We ran DFT-r2SCAN on Ti4Mn3Co (P4/mmm, #123) and found that its energy above the ground-state hull is 4 meV/atom, its atomization energy per atom is 4.35 eV atom⁻¹, its total density of states (TDOS) at EF is 0.64 per eV per atom, its bare Sommerfeld coefficient is 12.16 mJ/(mol K²) and its density is 6.42 g/cm³.